Task: estimate the r2SCAN+rVV10 result for VCuBiO$_{5}$ [P2$_{1}$/c].
Answer: D$_{calc}$ 6.15 g/cm^3 and cohesion energy 5.01 eV/atom

Task: estimate the r2SCAN+rVV10 result for amorphous 62.6Al2O3–37.4TiO2 (mol%) (remark: a learned potential made the glass).
Answer: material density 3.378 g/cm^3, modulus of elasticity 151.331 GPa, avg. CN of cations 4.846, average bond length 1.843 angstrom and formation energy -3.231 eV/atom

Q: What does DFT (r2SCAN) give for Rh3Ge2Si [P1]?
A: The D$_{calc}$ is 9.34 g/cm^3, the ΔE vs. competing phases is 77 meV/atom, the cohesion energy is 5.37 eV/atom and the N(E$_{F}$) is 0.15 per eV per atom.

Q: What does DFT (r2SCAN) give for Cu4NiGa3Te8 [P-4]?
A: The D$_{calc}$ is 6.03 g/cm^3, the ΔE vs. competing phases is 26 meV/atom, the cohesion energy is 3.21 eV/atom and the N(E$_{F}$) is 0.15 per eV per atom.

Q: What does a learned potential give for amorphous Ta-Si-Mg-O-N (cation ratio Ta:Si:Mg = 45:41:14, N/(N+O) = 0.33)?
A: The mass density ρ$_{m}$ is 5.372 g/cm^3, the number density of atoms is 72.894 atoms/nm³ and the cation coordination number (average) is 4.697.

Q: What does DFT (r2SCAN) give for Eu$_{2}$GeOsO$_{8}$ [C2]?
A: The D$_{calc}$ is 7.58 g/cm^3.

Task: estimate the r2SCAN+rVV10 result for Ag2CdGeTe2Se2 [C2].
Answer: D$_{calc}$ 5.86 g/cm^3, ΔE vs. competing phases 32 meV/atom and cohesion energy 3.00 eV/atom

Task: estimate the r2SCAN+U result for CrGa$_{2}$O$_{5}$ [C2/m].
Answer: D$_{calc}$ 4.86 g/cm^3 and ΔE vs. competing phases 50 meV/atom